Computed values

formula & symmetry & functional & K0 [GPa] \\
\hline
Sr3Co2IrO9 & C2 & r2SCAN+U & 150 \\
YHfCu4Al2 & P-6m2 & DFT-PBEsol & 118 \\